Computed values

Formula & Space group & Case & Method & Remark & Calculated band-gap energy [eV] \\
\hline
Sc$_3$CoIrSn & I4/mmm & - & PBEsol & - & 0.0 \\
Tm2MoSbO8 & Cmmm & - & HSE06 & 4f levels left out & 3.0 \\
Ag$_2$PtMoTe$_6$ & P-3 & - & r2SCAN+rVV10 & - & 0.0 \\
MgMn$_2$S$_4$ & I4$_1$/amd & - & r2SCAN & - & 0.0 \\
Cd2V2O7 & C2/m & - & SCAN & - & 2.8 \\
Hg6Ge2O7 & C2/m & - & r2SCAN & - & 1.9 \\
K$_2$SrO$_2$ & P-3m1 & - & HSE06 & - & 1.4 \\
AgTeO$_4$ & Cccm & - & HSE06 & - & 1.8 \\
MgLaNi$_2$Ga$_2$ & P-3m1 & +0.8% biaxial strain in the (0001) plane & HSE06 & - & 0.0 \\
Cs$_2$Cu$_3$F$_8$ & C2/m & - & r2SCAN & - & 1.3 \\
Cs$_2$TlGaF$_6$ & Fm-3m & - & HSE06 & - & 6.2 \\
Ti$_2$IrSi$_5$ & C222 & on the lattice of Ti2IrAl5 & HISS+SOC & - & 0.0 \\